Calculated properties

Calculations on Y2MnPt3Al4 (P-4m2, tetragonal) with r²SCAN yield an energy above the convex hull of 35 meV per atom, a crystal binding energy relative to isolated atoms of 5.31 eV atom⁻¹, a D(EF) of 0.52 per eV per atom, a γ_band of 12.3 mJ/(mol K²), a ρ of 8.38 g/cc and a formation energy E_f calculated with spin–orbit coupling (SOC) of -1.021 eV atom⁻¹.
With r²SCAN, we obtain for MgIr4B4 (P42/n) an energy above the convex hull of 23 meV per atom, a crystal binding energy relative to isolated atoms of 6.47 eV atom⁻¹, a D(EF) of 0.47 per eV per atom, a γ_band of 9.90 mJ/(mol K²), a ρ of 12.25 g/cc and a formation energy E_f calculated with spin–orbit coupling (SOC) of -0.346 eV atom⁻¹.
Calculations on Pd7AuGe2 (I4/mmm) with r²SCAN yield an energy above the convex hull of 26 meV per atom, a crystal binding energy relative to isolated atoms of 4.34 eV atom⁻¹, a D(EF) of 0.35 per eV per atom, a γ_band of 8.2 mJ/(mol K²), a ρ of 11.26 g/cc and a formation energy E_f calculated with spin–orbit coupling (SOC) of -0.347 eV atom⁻¹.
Calculations on LaTiSn3 (P63/mmc, hexagonal) with r²SCAN yield an energy above the convex hull of 0.0 meV per atom, a crystal binding energy relative to isolated atoms of 4.27 eV atom⁻¹, a D(EF) of 0.29 per eV per atom, a γ_band of 3.40 mJ/(mol K²), a ρ of 7.04 g/cc and a formation energy E_f calculated with spin–orbit coupling (SOC) of -0.597 eV atom⁻¹.